Computed values

Crystal  Space group  Method  Remark  Result
Co3Be3SiB2  P-62m  DFT-PBEsol  -  unit-cell volume (Z = 1) 76.95 Å³
La3Mo2N6  I4/mmm  DFT-r2SCAN  -  unit-cell volume 320.1 Å³; number of formula units Z 2
Mn9Co7  Pm-3m  DFT-r2SCAN  -  unit-cell volume (16 atoms) 189.3 Å³
BaSrHf2O6  I-42m  DFT-r2SCAN  -  unit-cell volume (20 atoms) 282.8 Å³
L12-ordered NiPd3  -  DFT-PBEsol  -  unit-cell volume (Z = 1) 54.54 Å³
Hf2C  P-31m, No. 162  rVV10  -  unit-cell volume (9 atoms) 148.6 Å³
Na8(O2)(PO4)2  C2/m, No. 12  DFT-r2SCAN  -  unit-cell volume (40 atoms) 512.8 Å³
Hf4SeSTe6  P3m1, No. 156  optPBE-vdW  -  unit-cell volume 366.1 Å³; number of atoms in the cell 12
K2CoF6  Fm-3m  DFT-PBEsol  doubtful  unit-cell volume (36 atoms) 522.3 Å³
TiWN2  P3m1, No. 156  PET-MAD-S 1.6 (machine-learned potential)  -  unit-cell volume 94.61 Å³; number of atoms in the cell 8
V4Te3Se5  Pm, No. 6  SevenNet-l3i5 (machine-learned potential)  -  unit-cell volume 272.2 Å³; number of formula units Z 1
fcc cobalt metal  -  RPBE  -  unit-cell volume (4 atoms) 45.09 Å³
TaNbCo6  P-6m2, No. 187  MACE-MPA-0 (machine-learned potential)  -  unit-cell volume 97.64 Å³; number of atoms in the cell 8; volume per atom 12.21 Å³
Pd2In  C2/m, No. 12  PET-OMat-S (machine-learned potential)  -  unit-cell volume 203.9 Å³; number of atoms in the cell 12; volume per atom 16.99 Å³
La2PbTiO6  P4/mmm, No. 123  DFT-PBEsol  -  unit-cell volume 141.5 Å³; number of formula units Z 1; volume per atom 14.15 Å³
Pa4N6S  R-3m, No. 166  DFT-r2SCAN  -  unit-cell volume (hexagonal axes) 505.6 Å³; number of atoms in the cell 33; volume per atom 15.32 Å³
BeGeB2N4  I-4  DFT-r2SCAN  -  unit-cell volume 118.1 Å³; number of formula units Z 2
Pd2BeSi  P21, No. 4  DFT-r2SCAN  -  unit-cell volume (8 atoms) 101.1 Å³
Ti5Cu3  P4/mmm, No. 123  DFT-r2SCAN  -  unit-cell volume 120.0 Å³; number of atoms in the cell 8
NpSbS  P4/nmm, No. 129  DFT-r2SCAN  -  unit-cell volume (6 atoms) 149.2 Å³
La2ZnSnSe5  Cmc21, No. 36  r2SCAN+rVV10  -  unit-cell volume (36 atoms) 923.8 Å³
KAuSe2  P4/mbm, No. 127  DFT-r2SCAN  -  unit-cell volume 223.2 Å³; number of formula units Z 2
wurtzite lithium chloride  -  DFT-PBEsol  -  unit-cell volume 80.48 Å³; number of atoms in the cell 4
Mo5Sb2P4  P-6m2, No. 187  DFT-r2SCAN  -  unit-cell volume (11 atoms) 195.4 Å³; volume per atom 17.76 Å³